First-principles data

DFT-r2SCAN run on lanthanum palladium antimonide (LaPd₂Sb₂) in P4/nmm, #129 finished: permittivity at 633 nm (ε1) = 1.6, permittivity at 633 nm (ε2) = 16
DFT-r2SCAN run on rhodium palladium indium boride (Rh₂PdInB) in P4/mmm, #123 finished: permittivity at 633 nm (ε1) = -0.97, permittivity at 633 nm (ε2) = 21
DFT-r2SCAN run on palladium indium germanide (Pd₅InGe) in P4/mmm, #123 finished: permittivity at 633 nm (ε1) = -10, permittivity at 633 nm (ε2) = 25
DFT-r2SCAN run on PaCuGeO in P4/nmm, #129 finished: permittivity at 633 nm (ε1) = -5.6, permittivity at 633 nm (ε2) = 17
DFT-r2SCAN run on Y-Pd compound YPd₂ in Cmcm, #63 finished: permittivity at 633 nm (ε1) = 5.4, permittivity at 633 nm (ε2) = 14
DFT-r2SCAN run on palladium iridium sulfide (Pd₂IrS₂) in Ibam, #72 finished: permittivity at 633 nm (ε1) = 6.3, permittivity at 633 nm (ε2) = 19
DFT-r2SCAN run on Mg-Cu-Bi compound MgCu₄Bi in F4̄3m, #216 finished: permittivity at 633 nm (ε1) = -8.5, permittivity at 633 nm (ε2) = 23
DFT-r2SCAN run on Rh-Pt-Zn compound RhPt₂Zn₄ in I4/mmm, #139 finished: permittivity at 633 nm (ε1) = -3.6, permittivity at 633 nm (ε2) = 21